Calculated properties

HSE run on TcNbPbNaO6 (space group Cm) finished: total spin moment per formula unit = 0.00 μB
r2SCAN+U+rVV10 run on Ni2CuBiO6 (space group C2/m) finished: magnetic moment = 0.00 μB/formula unit
GGA-PBEsol run on AuRuMn2Sb2 (space group P-4m2) (remark: another spin order may be lower) finished: net magnetic moment = 7.08 μB/formula unit
LDA run on full-Heusler GaMnCo2 finished: magnetic moment = 4.08 μB/formula unit
r²SCAN run on Ni3GeSe2S2 (space group C2) finished: magnetic moment = 0.00 μB per formula unit
r²SCAN run on Hf3ScN (space group Pmn21) finished: magnetic moment = 0.00 μB per formula unit
LDA run on Ta2MgN3 (space group P63/mcm) finished: net moment = 0.00 μB/formula unit
r²SCAN run on GaZn2Zr (space group P4/mmm) finished: magnetic moment = 0.00 μB per formula unit